First-principles data

Compound  Symmetry  System  Theory  Result
SnInRh3S2  R-3m  -  r2SCAN meta-GGA  D(EF) 0.18 per eV per atom
BaSrMn2O5  P4/mmm  at 600 K  r2SCAN+U  κL 4.1 W/m·K; lattice thermal conductivity κ_pure of isotopically pure material 4.1 W/m·K; κL at 100 nm grain size 3.1 W/m·K; lattice thermal diffusivity 1.4 mm²/s; isochoric heat capacity per unit volume 2.99 MJ/(m³ K); heat-capacity-weighted relative anharmonic linewidth (% of phonon frequency) 4.4
C23H16S  P-1  -  r2SCAN+rVV10  electron effective mass at 4° from the a axis 2.4 m_0; electron effective mass at 11° from the normal to the ab plane 11 m_0; conduction-band effective mass 9° off the ac-plane normal 49 m_0
(001)-oriented Cu2Ba4O7 surface  P21/c  O-terminated, with Ba, O and Cu beneath  r2SCAN meta-GGA  energy of filled surface states above the top of the valence band 0.27 eV; directionally averaged tensile surface stress 0.6 N/m
Sn2PtHf6  P-62m  119Sn Mössbauer parameters  r2SCAN meta-GGA  Sn Mössbauer isomer shift with respect to CaSnO3 or SnO2 1.63 mm/s; electric quadrupole splitting at the tin nucleus -1.05 mm/s; Vzz at the Sn nucleus 12.7 ×10²¹ V/m²; electric field gradient asymmetry η at the tin nucleus 0.00
Mo2Hf3Se9Te  P3m1  under an applied pressure of 0.5 GPa  r2SCAN+rVV10  cell length a 3.619 Å; c lattice constant 30.90 Å; crystal density 7.420 g/cm3; average nearest-neighbor distance ⟨dNN⟩ 2.627 Å; minimum distance from Te to its nearest neighbors 2.765 Å; longest Te–neighbour distance in the first coordination sphere 2.765 Å
SrCaC2O6  Pmc21  -  r2SCAN meta-GGA  rms vibrational amplitude of strontium along a single axis at T = 298 K 0.087 Å; rms vibrational amplitude of calcium along a single axis at T = 298 K 0.093 Å; rms vibrational amplitude of carbon along a single axis at T = 298 K 0.087 Å; rms vibrational amplitude of oxygen along a single axis at T = 298 K 0.112 Å
Cu2HgIn2S5  Cm  Cu vacancy, site 2a at 0.19 0 0.19, in the growth that favours it most  r2SCAN with HSE06 band edges  defect formation energy E^f for a mid-gap Fermi level 0.37 eV